Simulation summary

O7 Pu2 Rb2 Sr1 [Aem2]; r²SCAN+U; mean Bader charge on rubidium atoms 0.85 e; mean Bader charge on strontium atoms 1.63 e; mean Bader charge on plutonium atoms 2.57 e; mean Bader charge on oxygen atoms -1.21 e
RhPdZnGa [F-43m]; r²SCAN; mean Bader charge on rhodium atoms -0.61 e; mean Bader charge on palladium atoms -0.51 e; mean Bader charge on zinc atoms 0.51 e; mean Bader charge on gallium atoms 0.61 e
Ga1 La1 Pd1 Y1 [Amm2]; r²SCAN; mean Bader charge on lanthanum atoms 1.28 e; mean Bader charge on yttrium atoms 1.56 e; mean Bader charge on palladium atoms -1.62 e; mean Bader charge on gallium atoms -1.22 e
Al3 Mo12 Ni1 [Pmmm]; r²SCAN; mean Bader charge on molybdenum atoms -0.23 e; mean Bader charge on nickel atoms -0.59 e; mean Bader charge on aluminum atoms 1.13 e
I4 La1 Rb1 [C2/c]; r²SCAN+rVV10; mean Bader charge on rubidium atoms 0.85 e; mean Bader charge on lanthanum atoms 1.89 e; mean Bader charge on iodine atoms -0.68 e
H2 O3 V1 [C2/c]; r²SCAN+U+rVV10; mean Bader charge on vanadium atoms 2.18 e; mean Bader charge on oxygen atoms -1.15 e; mean Bader charge on hydrogen atoms 0.64 e
Au2 Mg1 Zr2 [P4/mbm]; r²SCAN; mean Bader charge on magnesium atoms 1.39 e; mean Bader charge on zirconium atoms 1.58 e; mean Bader charge on gold atoms -2.28 e
Cs1 Se1 Te3 [P-1]; r²SCAN+rVV10; mean Bader charge on cesium atoms 0.79 e; mean Bader charge on tellurium atoms -0.09 e; mean Bader charge on selenium atoms -0.52 e
CsLi2Cl2F [Cmcm]; r²SCAN+rVV10; mean Bader charge on cesium atoms 0.87 e; mean Bader charge on lithium atoms 0.90 e; mean Bader charge on chlorine atoms -0.87 e; mean Bader charge on fluorine atoms -0.92 e
A15 Nb<sub>3</sub>Sb; r²SCAN; mean Bader charge on niobium atoms 0.38 e; mean Bader charge on antimony atoms -1.14 e
C<sub>5</sub>H<sub>13</sub>NO [P2<sub>1</sub>2<sub>1</sub>2<sub>1</sub>]; r²SCAN+rVV10; mean Bader charge on carbon atoms 0.19 e; mean Bader charge on hydrogen atoms 0.11 e; mean Bader charge on oxygen atoms -1.21 e; mean Bader charge on nitrogen atoms -1.15 e
Br2 Cs1 F7 [P2<sub>1</sub>/c]; r²SCAN; mean Bader charge on cesium atoms 0.96 e; mean Bader charge on bromine atoms 1.55 e; mean Bader charge on fluorine atoms -0.58 e